Calculations on Sc4InSnC2 (P-6m2) with r2SCAN-L yield a mean density of states in a window of roughly ±0.2 eV centred on EF of 0.334 states/eV per atom.

With r2SCAN+U+rVV10, we obtain for NaFeBr4 (#62) an energy above the convex hull of 22 meV/atom and a density of 3.56 g cm⁻³.

With r2SCAN meta-GGA, we obtain for La2Pd5Sn3 (#72) an electric field gradient Vzz at La of -1.65 ×10²¹ V/m², a quadrupole asymmetry parameter for lanthanum of 0.86, a La quadrupolar coupling constant CQ (absolute value) of 8.21 MHz and a highest La NQR frequency of 1.62 MHz.

With r2SCAN+D3(BJ), we obtain for TiN2O6F2 (#147) a frequency of the lowest Γ-point optical mode (negative values denote imaginary frequencies) of 133.4 cm⁻¹.

Calculations on orthorhombic Sc2S3(001) deposited on cubic InP(110) with r2SCAN+rVV10 with HSE06 band edges yield a VBM of Sc2S3 relative to InP of -0.646 eV and a CBM of Sc2S3 relative to InP of -0.0965 eV.

Calculations on the point defect Zr_i in cubic BaZrO3 (#221) with r2SCAN with HSE06 band edges (remark: further charges may be stable) yield a trap level Et − Ev (3+/4+) of 3.82 eV and a trap depth Ec − Et (3+/4+) of 0.87 eV.

Calculations on CoMnSeO6 (#15) (300 K) with r2SCAN+U yield a phononic part of the thermal conductivity of 19 W m-1 K-1, a lattice contribution to thermal conductivity in the isotopically pure limit of 19 W m-1 K-1, a phonon thermal conductivity for a grain size of 100 nm of 12 W m-1 K-1, a lattice thermal diffusivity αL of 6.3 mm²/s, a heat capacity at constant volume (Cv) of 3.01 MJ/(m³ K) and a heat-capacity-weighted anharmonic phonon linewidth as a percentage of frequency of 0.76.

With r2SCAN meta-GGA, we obtain for KSn(SO4)F (#2) a constant-volume specific heat capacity at 298 K of 0.541 J/(g K).

Calculations on LiWP2O7 (P21) with r2SCAN+U yield a site-projected magnetic moment of W of 1.52 μB.

Calculations on Ba2AgIn (#123) with r2SCAN meta-GGA yield an electric field gradient Vzz at In of -12.7 ×10²¹ V/m², a quadrupole asymmetry parameter for indium of 0.00, an In quadrupolar coupling constant CQ (absolute value) of 236 MHz and a highest In NQR frequency of 39.4 MHz.

With r2SCAN+rVV10, we obtain for a cubic HfPdSn(100)/stannite Cu2CdSnTe4(001) junction a work of separation of 2.05 J m⁻², a shortest nearest-neighbor distance across the interface of 2.66 Å and an interfacial dipole energy of -0.418 eV.

With PBE0, we obtain for an O_i-Zr_Hf pair in ferroelectric orthorhombic HfO2 (remark: the host may rearrange around Zr_Hf–O_i(+2); the host may rearrange around O_i(+2)) a binding energy of the complex (Zr_Hf^0 + O_i^2+ -> (Zr_Hf–O_i)^2+, energy cost of separating the pair) of -0.06 eV.

Calculations on CsTlSnSe3 (#12) with r2SCAN+rVV10 yield an occupied Sn 5s band center relative to the valence band maximum of -7.71 eV, a Sn 5p electron count per atom (filled states) of 2.1, a Se 4p electron count per atom (filled states) of 4.6 and an occupied Se 4p band center relative to the valence band maximum of -1.57 eV.

Calculations on Mg on In's site in InPS4 (I-4) with r2SCAN with HSE06 band edges yield a 0–0 transition energy for electron capture starting from charge state 0 of 2.77 eV, a Franck-Condon shift dFC for capture of an electron by a center of charge 0 of 0.79 eV, an average phonon energy ⟨ħω⟩ for electron trapping at a defect of charge 0 of 35 meV, a lower-bound Huang-Rhys factor for capture of an electron by the defect with charge 0 of 22.7, a classical barrier for electron capture by multiphonon emission at a center of charge 0 of 1.25 eV and a PL peak position for radiative electron capture by the 0 charge state of 1.98 eV.

With r2SCAN meta-GGA, we obtain for the interface between crystalline Be and amorphous ZrO2, with 7 interfacial O atoms per nm² (remark: a learned potential made the glass; this method failed its lab check) an effective work function (EWF) of 3.432 eV.

Calculations on the point defect V_O^0 (site 3 of 3) in Mg3Zn4O7 (#146) (28-atom host supercell, chemical potentials taken from the elemental phases) with DFT (PBEsol) yield a formation energy E_f of 4.8 eV.

With HSE06 hybrid DFT, we obtain for La vacancy in amorphous La2Si2O7 (remark: this method missed its lab check; a learned potential made the glass) a trap level σ over sites (vertical transition -2 → -3, energies from Ev) of 0.51 eV.

With r2SCAN with HSE06 band edges, we obtain for the point defect Cu_i in MgCuP (#62) a trap level Et − Ev (0/1+) of 0.48 eV and a trap depth Ec − Et (0/1+) of 0.01 eV.

Calculations on Li3YAs2 (P-3m1) with HSE06 hybrid DFT yield a computed smallest valence-to-conduction band gap at the same k-point of 1.817 eV.

Calculations on amorphous Nb57Bi33Ti10 oxide with r2SCAN+rVV10 (remark: a learned potential made the glass) yield a density of 5.825 g cm⁻³, an elastic modulus of 59.698 GPa, an average cation coordination number of 5.694, an average bond distance of 2.085 Å and an energy of formation ΔEf of -2.507 eV atom⁻¹.

With DFT (PBEsol), we obtain for GaPSSe3 (#1) (under biaxial strain of +1.5% in the (001) plane) a strain energy per atom of 0.590 meV/atom and a mean in-plane stress σ∥ (positive = tensile) of 0.251 GPa.

With r2SCAN + SOC, we obtain for p-type conduction in CuBe2GaTe4 (#121) (remark: The undoped crystal's own electrons and holes change the coefficient by 10 μV/K or more up to 10¹⁸ per cm³ at 900 K, and the second set's often at heavier doping and lower temperature too. Those values hang on the gap, and on giving electrons and holes the same relaxation time. r2SCAN usually makes a gap too narrow. HSE06 gives these bands a gap of 1.37 eV) a peak τ-scaled power factor σS²/τ at room temperature under the constraint abs(S) ≥ 100 μV K⁻¹ of 5.0 ×10¹⁰ W/(m K² s), a peak τ-scaled power factor σS²/τ at 600 K under the constraint abs(S) ≥ 100 μV K⁻¹ of 19 ×10¹⁰ W/(m K² s) and a peak τ-scaled power factor σS²/τ at 900 K under the constraint abs(S) ≥ 100 μV K⁻¹ of 39 ×10¹⁰ W/(m K² s).

Calculations on amorphous Zr0.5Ta0.28Nb0.22O2.25 with r2SCAN+rVV10 (remark: a learned potential made the glass) yield an amorphous limit of thermal conductivity (Cahill–Pohl) at room temperature of 0.89 W m-1 K-1, a κ_min (Cahill-Pohl, high-T limit) of 0.98 W m-1 K-1, a vL of 4.81 km s⁻¹ and a shear sound velocity of 2.49 km s⁻¹.

With r2SCAN meta-GGA, we obtain for ZrCo3B (#221) a Curie-Weiss temperature θCW of -370 K.